Ni3Fe (I4/mmm)
functional: PBE
unit cell volume: 88.76 Å³
number of formula units Z: 2

K2TiH6 (P-62m)
functional: PET-OMat-S+D3(BJ) (machine-learned potential)
unit cell volume: 99.62 Å³
number of formula units Z: 1
volume per atom: 11.07 Å³